r2SCAN predicts that Al3ZnGeN5 in C222_1 has a volume of the conventional unit cell of 430.4 Å³, a number of formula units Z of 4 and a volume per atom of 10.76 Å³.

PET-OMAD-S (machine-learned potential) gives LaCuOS in P4/nmm a volume of the unit cell of 130.6 Å³, a number of formula units Z of 2 and a volume per atom of 16.32 Å³.

r2SCAN+rVV10 predicts that NiZrGe in P4/nmm has a volume of the conventional unit cell of 93.85 Å³ and a number of formula units Z of 2.

r2SCAN predicts that CoAsS (cobalt sulfarsenide) in Pca2_1 has a unit cell volume (12 atoms) of 172.0 Å³.